AlBiS₃ in P2₁/m / PBEsol / cell volume: 230.1 Å³ / number of formula units Z: 2 / volume per atom: 23.01 Å³
Ni₈Si₂V in Immm / r²SCAN / cell volume: 241.6 Å³ / number of formula units Z: 2
GeHgLi₂S₃Se in Cm / r²SCAN / volume of the unit cell (16 atoms): 355.6 Å³
Mg₄PdZn₃ in P4/mmm / r²SCAN / cell volume: 135.1 Å³ / number of atoms in the cell: 8 / volume per atom: 16.89 Å³